Computed values

Within r2SCAN, K2O2Sn (P212121, orthorhombic) is found to have a total magnetic moment of 0.00 μB/formula unit.